First-principles data

* Mg3Si4O10(OH)2 [P-1]: r²SCAN+rVV10 mean Bader atomic volume of magnesium 4.5 Å^3, mean Bader atomic volume of hydrogen 3.1 Å^3, mean Bader atomic volume of silicon 2.7 Å^3, mean Bader atomic volume of oxygen 15.6 Å^3
* orthorhombic K3PH6 [Cmc2_1, orthorhombic]: HSE06 computed band-gap energy 3.71 eV
* orthorhombic TiNiAl2 intermetallic [Cmcm, orthorhombic]: N12 computed band-gap energy 0.00 eV
* trigonal HgSbAs [P3m1, trigonal]: PET-OMAD-S (machine-learned potential) cell volume per atom 25.0 Å3/atom
* trigonal ytterbium oxysulfide (Yb2O2S) [P-3m1, trigonal], at 300 K: r2SCAN 50% quantile of the κL-weighted phonon frequency distribution 68 1/cm, 90% quantile of the κL-weighted phonon frequency distribution 132 1/cm
* rhombohedral boron subphosphide (B6P) [R-3m, rhombohedral], N_P: r²SCAN with HSE06 band edges ZPL for capture of a valence-band hole (initial charge state -1) 2.15 eV, reorganization energy for hole capture by the q = -1 defect 0.59 eV, mean phonon energy ħω for hole capture at q = -1 42 meV, lower bound on the Huang–Rhys factor S for hole capture in charge state -1 14.2, crossing-point barrier for nonradiative multiphonon hole capture by the center in charge state -1 1.02 eV, PL peak position for radiative hole capture by the -1 charge state 1.56 eV
* tetragonal Ba2Zn2SbAsF2 [P4mm, tetragonal]: r2SCAN electron effective mass in the ab plane 0.13 m₀, electron m* (∥ c) 5.2 m₀
* monoclinic La5YN5 (lanthanum yttrium nitride) [C2/m, monoclinic]: r2SCAN mean Bader atomic volume of lanthanum 22.9 Å^3, mean Bader atomic volume of yttrium 14.4 Å^3, mean Bader atomic volume of nitrogen 16.7 Å^3
* wurtzite zinc sulfide, V_S⁰, S-rich: r2SCAN ΔEf without atomic relaxation 4.60 eV, change in net magnetic moment 0.0 μ_B
* Ca3In4Sn [Cmcm]: r2SCAN cell volume per atom 28.2 Å3/atom
* orthorhombic CoPtNi intermetallic [Imm2, orthorhombic]: r2SCAN wavenumber of the lowest-lying optical phonon at the Brillouin zone centre (negative if imaginary) 143.2 1/cm
* cubic Ni2ZnGe (nickel zinc germanide) [Fm-3m, cubic]: MACE-MPA-0 (machine-learned potential) ΔEf -0.23 eV per atom
* SrZrTeO6 [P312], temperature: 300, grain: 20, mass of: Sr, mass: 24.3: Boltzmann equation in r²SCAN, with Sr's mass set to 24.3 directionally averaged κL at room temperature from the r2SCAN phonon BTE with one element's mass altered 6.08 W m-1 K-1, largest eigenvalue of κ_lat (r2SCAN, phonon BTE, T = 300 K, one element's mass altered) 7.29 W m-1 K-1, minimum over directions of the lattice thermal conductivity κl at room temperature from r2SCAN Boltzmann transport with mass substitution on one element 3.68 W m-1 K-1, lattice thermal conductivity anisotropy κ_max/κ_min at room temperature with one element's mass changed (BTE, r2SCAN) 1.98, mean phonon thermal conductivity of the isotopically pure crystal at room temperature from the Boltzmann transport equation in r2SCAN, with the mass of one element altered 6.14 W m-1 K-1, mean phonon Γ/ω at room temperature (r2SCAN BTE, atomic mass of one species altered) 1.71 %
* triclinic Ca2Al(OH)6Br·2H2O [P-1, triclinic]: r²SCAN+rVV10 DOS effective mass m*_DOS (holes) 12 m₀, VB effective density of states at room temperature 9.9e+20 cm^-3, valence-band separation Ev1 − Ev2 0.00 eV
* YScPdAu [F-43m]: r2SCAN partial DOS of Y 4d states at EF per eV and Y atom 0.71, partial DOS of Sc 3d states at EF per eV and Sc atom 0.88, partial DOS of Pd 4d states at EF per eV and Pd atom 0.22, partial DOS of Au 5d states at EF per eV and Au atom 0.11
* orthorhombic La2RhPt intermetallic [Amm2, orthorhombic]: r2SCAN volume-normalized absorption cross section of a small nanosphere in water (400–700 nm) 14 μm²/μm³, volume-normalized absorption cross section of a small nanosphere in water (700–1350 nm) 5.6 μm²/μm³